Crystal	Symmetry	Theory	Result
AgZnPd4Pt4	C2/m, monoclinic	PBEsol	volume of the unit cell (20 atoms) 295.6 Å³; volume per atom 14.78 Å³
Ca2Br3Cl	Pm, monoclinic	r²SCAN	cell volume 190.9 Å³; number of atoms in the cell 6